Computed values

compound & symmetry & method & correction by AFQMC to the cohesive energy [eV per atom] \\
\hline
MgB4 & Pnma & AFQMC on cohesion (against r2SCAN) & -0.22 \\